Computed values

Within r2SCAN+rVV10 shifted to the HSE06 gap, CuInP2Se6 in P-31c is found to have a calculated onset above band gap of 0.44 eV, an onset of direct absorption at 10 per μm of 2.48 eV, a direct absorption at 589 nm of 4.5 per μm and an efficiency of an ideal solar cell 0.5 μm thick by direct absorption of 21.6 %.